{"formula": "Ca2LaTaO6", "sg": "C2/m", "xc": "HSE06+BSE", "remark": "doubtful", "EB of the lowest-lying direct exciton [eV]": 0.605, "real part of the complex refractive index at 589 nm with excitonic effects": 2.139}
{"formula": "NaAgGa2O4", "sg": "P-3m1", "case": "temperature: 900, bands: hse06, carriers: electrons, doping: 19", "xc": "perturbation theory (r2SCAN)", "ion-clamped dielectric constant passed to AMSET": 4.4}